First-principles data

compound & symmetry & functional & reflectance (450 nm) [%] & reflectance (550 nm) [%] & reflectance (633 nm) [%] & reflectance (650 nm) [%] \\
\hline
Ni2BiS & Pmma, No. 51 & r2SCAN+rVV10 & 39 & 46 & 45 & 46 \\
Pd6As2Se & C2/m, No. 12 & r²SCAN & 51 & 55 & 59 & 59 \\
Y2CoAuAl4 & Amm2, No. 38 & r²SCAN & 53 & 53 & 56 & 56 \\
Zr4GaC2P & P-6m2 & r²SCAN & 43 & 44 & 44 & 45 \\
ScIr4Al3 & P4/mmm & r²SCAN & 47 & 45 & 41 & 41 \\
Th3CmO8 & R-3m, No. 166 & r²SCAN & 14 & 13 & 14 & 14 \\
A15 Zr3Sn & - & r²SCAN & 47 & 55 & 58 & 59 \\
La7Sn3N2 & Cmmm, No. 65 & r²SCAN & 45 & 46 & 47 & 47 \\